HfZr3N4 [#123] by r2SCAN → unit cell volume 95.54 Å³, number of atoms in the cell 8, volume per atom 11.94 Å³
Zn2Ge3O8 [#12] by HSE06 → unit cell volume (Z = 2) 270.8 Å³